r2SCAN on a learned potential's paths gives diffusion of interstitial barium in cubic barium tin oxide (Pm-3m) (ion charge: 2, path: the easiest that leads in all three directions) a migration energy for three-dimensional diffusion of 1.79 eV.
r²SCAN gives BaLaRuIn₂ (P4/mmm) a resistivity × MFP, worst axis of 22.3 ×10⁻¹⁶ Ω m².
HSE06 with spin–orbit coupling gives In₃AsTeSe₂ (Cm) an intrinsic conductivity per unit relaxation time (σ/τ) along the best-conducting principal axis at T = 600 K of 0.00014 ×10¹⁸ per Ω m s, an intrinsic conductivity per unit relaxation time (σ/τ) along the best-conducting principal axis at T = 900 K of 0.0088 ×10¹⁸ per Ω m s, an electrical conductivity divided by relaxation time (undoped, second-best conducting axis, 600 K) of 8.8e-05 ×10¹⁸ per Ω m s, an electrical conductivity divided by relaxation time (undoped, second-best conducting axis, 900 K) of 0.0058 ×10¹⁸ per Ω m s, a smallest principal value of intrinsic σ/τ at 600 K of 6.6e-05 ×10¹⁸ per Ω m s and a smallest principal value of intrinsic σ/τ at 900 K of 0.0044 ×10¹⁸ per Ω m s.
r²SCAN gives V₄GePN₂ (P-6m2) a bulk modulus B of 157 GPa.